DFT results

* BaPt3Cu2 (P6/mmm): GGA-PBEsol frequency of the lowest Γ-point optical mode (negative values denote imaginary frequencies) 71.81 cm-1
* monoclinic ZrO2 (P2_1/c, #14), Ti_{Zr}-Mg_{Zr} associate: PBE0 (remark: the host may rearrange around Mg_Zr–Ti_Zr(+2); the host may rearrange around Mg_Zr(+1)) complex binding energy (Mg_{Zr}^1+ + Ti_{Zr}^1+ → (Mg_{Zr}-Ti_{Zr})^2+, isolated defects minus complex) -0.22 eV
* Cs2HSeI (P2_1/m, #11): r²SCAN mass per unit volume 3.557 g/cm³, mean distance to the closest neighbouring atom 2.688 Å, unit-cell edge length a 7.665 Å, unit cell dimension b 5.628 Å, c-axis lattice parameter 10.33 Å, conventional unit cell angle β 97.94 degrees
* YSbO4 (P-1, #2): r²SCAN electron DOS effective mass 0.54 m_e, conduction band effective density of states N_c at room temperature 1e+19 per cm³, energy difference between the first and second conduction bands 1.55 eV, hole effective mass 12 m_e, DOS effective mass m*_DOS (holes) 13 m_e, effective valence band density of states (300 K) 1.1e+21 per cm³
* SrMnInCl5 (C2/c): r2SCAN+U+rVV10 electron effective mass at 15° from c* 1.0 m_e, m_e* at 15° from a 2.2 m_e, b-axis electron effective mass 7.0 m_e
* Y2FeAu (P4/mmm), -1.5% biaxial strain in the (001) plane: LDA+SOC (remark: doubtful) DOS near E_F (about ±0.2 eV) 0.651 states/eV per atom, largest local magnetic moment (spin contribution) 0.001 μB
* SiGe, Mn migration by the interstitial mechanism, ordered zinc-blende, charge 0, unpaired electrons: 3: r²SCAN energy barrier for migration in three dimensions 0.59 eV
* Cu2HfIn (Fm-3m, #225): r²SCAN electrical resistivity at 300 K 13.0 μΩ·cm
* KLiWO4 (I-4): r²SCAN V/N 17.0 Å³/atom
* cubic BAs (F-43m), interstitial H: r2SCAN, against HSE06's band edges E_C − E_D 1.20 eV, defect acceptor level above the valence band edge 1.09 eV, depth ΔE of the deepest defect level from the closer of E_c and E_v 0.75 eV, formation energy of H_i⁺ at the VBM 2.42 eV
* TiMnNiGa (F-43m): r²SCAN PDOS(E_F) of titanium 3d orbitals per eV per atom of Ti 1.39, PDOS(E_F) of manganese 3d orbitals per eV per atom of Mn 1.61, PDOS(E_F) of nickel 3d orbitals per eV per atom of Ni 0.67, PDOS(E_F) of gallium 4s orbitals per eV per atom of Ga 0.039, PDOS(E_F) of gallium 4p orbitals per eV per atom of Ga 0.21
* Y3IrAl3GeSi (P-6, #174): r²SCAN CIE 1976 lightness 75, color coordinate a* 1, b* coordinate in CIELAB colour space -1, chroma (C*_ab) 2